Formula & Space group & Case & Theory & Remark & Result \\
\hline
zinc-blende Si0.5Ge0.5 & F-43m & complex formed by germanium-site phosphorus and silicon-site boron, ordered arrangement of the alloy atoms & hybrid DFT (HSE06) & B_Si–P_Ge(0) can rearrange into a lower defect; B_Si(-1) can rearrange into a lower defect & binding energy (positive if they attract) (Fermi level at the valence band's top) 0.32 eV; binding energy (positive if they attract) (Fermi level at mid-gap) 0.32 eV; binding energy (positive if they attract) (Fermi level at the conduction band's bottom) 0.32 eV; binding energy (positive if they attract) (between neutral defects) 1.41 eV \\
Ge/ZnSe1−xTex (x = 0.0625) heterojunction, coherently strained to (110)-oriented Ge & - & - & HSE06 + spin-orbit coupling & - & hole barrier from the first layer into the second 1.395 eV; computed first layer's gap 0.716 eV; computed second layer's gap 2.186 eV \\
monoclinic MnCrVS4 & Cm & - & DFT (r2SCAN) & - & bulk modulus 76 GPa \\
Hf2Ge & I4/mcm & -0.5% uniaxial strain along [110] & DFT (r2SCAN) & - & mean transverse strain 0.118 % \\
hexagonal Y2MgN & P63/mmc & - & DFT (r2SCAN) & - & density 4.06 g/cm³; energy above competing phases 120 meV/atom; cohesive energy 4.61 eV/atom; states at Fermi level 0.47 per eV per atom \\
trigonal Cs3Ta2BiO9 & P-3m1 & - & DFT-PBEsol & - & mean electron mass 0.43 electron masses \\
tetragonal Hf2Ta2Ir & I4/mmm & - & DFT (r2SCAN) & - & unscreened plasma energy of free electrons 4.87 eV; least unscreened plasma energy over polarisations 3.13 eV; lowest plasmon 20.48 eV; plasmonic quality −ε1/ε2 at 633 nm 0.01; sunlight absorbed by an opaque piece 38 %; daylight through a 10 nm film 24 % \\
Mg2FeTaO6 & P21/m & - & r2SCAN+U & - & electron density of states mass 9.7 m_e; effective density of conduction states at 300 K 7.6e+20 per cm³; distance to the next conduction band of its spin 0.00 eV; hole mass 4.5 m_e; hole density of states mass 6.4 m_e; effective density of valence states at 300 K 4.1e+20 per cm³ \\